Computed values

NbTaAg2O6 (R3) / PBE / unit cell volume (hexagonal axes) 375.6 Å³ / number of atoms in the cell 30 / volume per atom 12.52 Å³
Sn2SiGe5 (P3m1) / r2SCAN / unit cell volume (8 atoms) 202.6 Å³
Sb3AlPAs3 (R3m) / r2SCAN (remark: doubtful: it relaxed to a cell whose proportions differ from the given one's by over 8%) / unit cell volume (hexagonal axes) 793.2 Å³ / number of formula units Z 3
chalcopyrite CuBTe2 / r2SCAN+rVV10 / unit cell volume (Z = 4) 341.9 Å³
SnNi2AgTe2 (P63/mmc) / r2SCAN / unit cell volume 242.9 Å³ / number of formula units Z 2
TiNaCsF6 (Pbcm) / r2SCAN / unit cell volume 598.3 Å³ / number of atoms in the cell 36
double perovskite MnCoNd2O6 / r2SCAN+U / unit cell volume (20 atoms) 232.0 Å³
AlRbS2 (Immm) / PBEsol / unit cell volume 450.3 Å³ / number of formula units Z 4 / volume per atom 28.15 Å³
AlNaSe2 (I-42d) / PBEsol / unit cell volume 412.5 Å³ / number of atoms in the cell 16
tapiolite-(Mn) (Ta2MnO6) / PBE / unit cell volume 215.8 Å³ / number of atoms in the cell 18 / volume per atom 11.99 Å³
Zn3Co4V (I4/mmm) / r2SCAN / unit cell volume 187.8 Å³ / number of formula units Z 2
ScBN2 (Pmma) / vdW-DF / unit cell volume 84.90 Å³ / number of formula units Z 2 / volume per atom 10.61 Å³